Cu2Si in P-62m, hexagonal
functional: r2SCAN
hull distance: 96 meV per atom
cohesion energy: 4.12 eV per atom
DOS at EF: 0.22 per eV per atom
bare linear specific-heat coefficient γb: 1.56 mJ/(mol K²)
crystal density: 7.13 g cm⁻³

Ba4Sr15La in P4/mmm, tetragonal
functional: r2SCAN
hull distance: 25 meV per atom
cohesion energy: 1.93 eV per atom
DOS at EF: 0.94 per eV per atom
bare linear specific-heat coefficient γb: 44.0 mJ/(mol K²)
crystal density: 2.90 g cm⁻³

Ni15AlGe4 in P4/mmm
functional: r2SCAN
hull distance: 0.0 meV per atom
cohesion energy: 4.73 eV per atom
DOS at EF: 0.53 per eV per atom
bare linear specific-heat coefficient γb: 25.0 mJ/(mol K²)
crystal density: 9.03 g cm⁻³

YMgPt2Ga2 in P-3m1, trigonal
functional: r2SCAN
hull distance: 10 meV per atom
cohesion energy: 4.79 eV per atom
DOS at EF: 0.43 per eV per atom
bare linear specific-heat coefficient γb: 6.12 mJ/(mol K²)
crystal density: 9.79 g cm⁻³
DFT+SOC formation energy: -0.966 eV per atom

MgAu14Ge in Amm2, orthorhombic
functional: r2SCAN
hull distance: 57 meV per atom
cohesion energy: 3.39 eV per atom
DOS at EF: 0.33 per eV per atom
bare linear specific-heat coefficient γb: 12.3 mJ/(mol K²)
crystal density: 16.9 g cm⁻³
DFT+SOC formation energy: -0.050 eV per atom

Zr2WRu5B2 in P4/mbm, tetragonal
functional: r2SCAN
hull distance: 0.0 meV per atom
cohesion energy: 6.94 eV per atom
DOS at EF: 0.22 per eV per atom
bare linear specific-heat coefficient γb: 5.1 mJ/(mol K²)
crystal density: 10.89 g cm⁻³
DFT+SOC formation energy: -0.620 eV per atom

Sc8Te3 in C2/m, monoclinic
functional: r2SCAN
hull distance: 0.0 meV per atom
cohesion energy: 4.31 eV per atom
DOS at EF: 0.69 per eV per atom
bare linear specific-heat coefficient γb: 17.9 mJ/(mol K²)
crystal density: 4.66 g cm⁻³
DFT+SOC formation energy: -0.756 eV per atom

Zr2Al4C5 in R-3m
functional: r2SCAN
hull distance: 29 meV per atom
cohesion energy: 6.31 eV per atom
DOS at EF: 0.17 per eV per atom
bare linear specific-heat coefficient γb: 4.5 mJ/(mol K²)
crystal density: 4.40 g cm⁻³

Sr3YFe2O9 in P-3m1, trigonal
functional: r²SCAN+U
hull distance: 77 meV per atom
DOS at EF: 0.14 per eV per atom
bare linear specific-heat coefficient γb: 4.8 mJ/(mol K²)
crystal density: 5.33 g cm⁻³

TiVW2 in Immm, orthorhombic
functional: r2SCAN
hull distance: 41 meV per atom
cohesion energy: 6.35 eV per atom
DOS at EF: 0.97 per eV per atom
bare linear specific-heat coefficient γb: 9.12 mJ/(mol K²)
crystal density: 12.59 g cm⁻³
DFT+SOC formation energy: -0.021 eV per atom

Mn6Ni16Si7 G-phase
functional: r2SCAN
hull distance: 0.0 meV per atom
cohesion energy: 4.88 eV per atom
DOS at EF: 0.56 per eV per atom
bare linear specific-heat coefficient γb: 38.6 mJ/(mol K²)
crystal density: 7.22 g cm⁻³

Ti4FeRu in Amm2
functional: r2SCAN
hull distance: 28 meV per atom
cohesion energy: 5.29 eV per atom
DOS at EF: 0.72 per eV per atom
bare linear specific-heat coefficient γb: 10.26 mJ/(mol K²)
crystal density: 6.51 g cm⁻³

Sr2Au3Ga4Ge in P-4m2, tetragonal
functional: r2SCAN
hull distance: 8 meV per atom
cohesion energy: 3.50 eV per atom
DOS at EF: 0.41 per eV per atom
bare linear specific-heat coefficient γb: 9.7 mJ/(mol K²)
crystal density: 8.69 g cm⁻³
DFT+SOC formation energy: -0.604 eV per atom

Ti3Pd5 in P4/mmm
functional: r2SCAN
hull distance: 0.0 meV per atom
cohesion energy: 4.95 eV per atom
DOS at EF: 0.57 per eV per atom
bare linear specific-heat coefficient γb: 10.72 mJ/(mol K²)
crystal density: 9.13 g cm⁻³

LaAg7Al5 in Imm2, orthorhombic
functional: r2SCAN
hull distance: 0.0 meV per atom
cohesion energy: 3.45 eV per atom
DOS at EF: 0.34 per eV per atom
bare linear specific-heat coefficient γb: 10.3 mJ/(mol K²)
crystal density: 7.32 g cm⁻³

Ta4FeNi in I422, tetragonal
functional: r2SCAN
hull distance: 39 meV per atom
cohesion energy: 6.98 eV per atom
DOS at EF: 0.83 per eV per atom
bare linear specific-heat coefficient γb: 11.76 mJ/(mol K²)
crystal density: 15.06 g cm⁻³
DFT+SOC formation energy: -0.134 eV per atom

Cu2MnSbO4 in P-3m1, trigonal
functional: r²SCAN+U
hull distance: 335 meV per atom
DOS at EF: 0.27 per eV per atom
bare linear specific-heat coefficient γb: 5.04 mJ/(mol K²)
crystal density: 5.51 g cm⁻³
DFT+SOC formation energy: -1.041 eV per atom

HfZrCoCu in Amm2, orthorhombic
functional: r2SCAN
hull distance: 79 meV per atom
cohesion energy: 5.38 eV per atom
DOS at EF: 0.62 per eV per atom
bare linear specific-heat coefficient γb: 5.84 mJ/(mol K²)
crystal density: 9.76 g cm⁻³
DFT+SOC formation energy: -0.214 eV per atom

Nd4MgRu in F-43m
functional: r2SCAN
hull distance: 0.0 meV per atom
DOS at EF: 0.89 per eV per atom
bare linear specific-heat coefficient γb: 12.66 mJ/(mol K²)
crystal density: 6.65 g cm⁻³

Ag6Cu6Sb4SeS12 in I-43m, cubic
functional: r2SCAN
hull distance: 26 meV per atom
cohesion energy: 3.32 eV per atom
DOS at EF: 0.49 per eV per atom
bare linear specific-heat coefficient γb: 33.3 mJ/(mol K²)
crystal density: 5.32 g cm⁻³
DFT+SOC formation energy: -0.254 eV per atom

Y3Sc2Sn3 in P6_3/mcm, hexagonal
functional: r2SCAN
hull distance: 0.0 meV per atom
cohesion energy: 4.61 eV per atom
DOS at EF: 0.49 per eV per atom
bare linear specific-heat coefficient γb: 9.36 mJ/(mol K²)
crystal density: 5.63 g cm⁻³
DFT+SOC formation energy: -0.839 eV per atom

ZrSbSe in Immm
functional: r2SCAN
hull distance: 31 meV per atom
cohesion energy: 4.66 eV per atom
DOS at EF: 0.17 per eV per atom
bare linear specific-heat coefficient γb: 1.23 mJ/(mol K²)
crystal density: 6.85 g cm⁻³
DFT+SOC formation energy: -1.078 eV per atom

MgCu5Al7 in Imm2, orthorhombic
functional: r2SCAN
hull distance: 41 meV per atom
cohesion energy: 3.75 eV per atom
DOS at EF: 0.25 per eV per atom
bare linear specific-heat coefficient γb: 7.8 mJ/(mol K²)
crystal density: 4.74 g cm⁻³

Co3Ni5 in Pmm2, orthorhombic
functional: r2SCAN
hull distance: 33 meV per atom
cohesion energy: 4.67 eV per atom
DOS at EF: 1.13 per eV per atom
bare linear specific-heat coefficient γb: 21.20 mJ/(mol K²)
crystal density: 9.23 g cm⁻³

Ti5TaIn4 in P4/mmm
functional: r2SCAN
hull distance: 43 meV per atom
cohesion energy: 4.28 eV per atom
DOS at EF: 0.64 per eV per atom
bare linear specific-heat coefficient γb: 15.1 mJ/(mol K²)
crystal density: 7.69 g cm⁻³
DFT+SOC formation energy: -0.193 eV per atom

Ag6ZnIn3 in P2_1/m, monoclinic
functional: r2SCAN
hull distance: 27 meV per atom
cohesion energy: 2.62 eV per atom
DOS at EF: 0.26 per eV per atom
bare linear specific-heat coefficient γb: 6.1 mJ/(mol K²)
crystal density: 9.45 g cm⁻³

KCuPuSeS2 in P2_1/m, monoclinic
functional: r²SCAN+rVV10
hull distance: 42 meV per atom
cohesion energy: 4.34 eV per atom
DOS at EF: 0.46 per eV per atom
bare linear specific-heat coefficient γb: 6.48 mJ/(mol K²)
crystal density: 5.41 g cm⁻³
DFT+SOC formation energy: -1.417 eV per atom

Mg2Ir4AlSi3 in P-4m2, tetragonal
functional: r2SCAN
hull distance: 61 meV per atom
cohesion energy: 5.70 eV per atom
DOS at EF: 0.26 per eV per atom
bare linear specific-heat coefficient γb: 6.1 mJ/(mol K²)
crystal density: 9.69 g cm⁻³
DFT+SOC formation energy: -0.727 eV per atom

CaZr4Rh5 in P4/mmm, tetragonal
functional: r2SCAN
hull distance: 29 meV per atom
cohesion energy: 5.99 eV per atom
DOS at EF: 0.66 per eV per atom
bare linear specific-heat coefficient γb: 15.6 mJ/(mol K²)
crystal density: 8.31 g cm⁻³

Ni8RuRh2 in C2/m, monoclinic
functional: r2SCAN
hull distance: 41 meV per atom
cohesion energy: 4.91 eV per atom
DOS at EF: 1.00 per eV per atom
bare linear specific-heat coefficient γb: 26.0 mJ/(mol K²)
crystal density: 10.1 g cm⁻³

Ti5Pt4Zn in P4/mmm
functional: r2SCAN
hull distance: 46 meV per atom
cohesion energy: 5.60 eV per atom
DOS at EF: 0.54 per eV per atom
bare linear specific-heat coefficient γb: 12.8 mJ/(mol K²)
crystal density: 11.71 g cm⁻³
DFT+SOC formation energy: -0.831 eV per atom

KMnTe2 in I-4m2, tetragonal
functional: r²SCAN+rVV10
hull distance: 125 meV per atom
cohesion energy: 3.07 eV per atom
DOS at EF: 0.37 per eV per atom
bare linear specific-heat coefficient γb: 3.52 mJ/(mol K²)
crystal density: 4.43 g cm⁻³
DFT+SOC formation energy: -0.719 eV per atom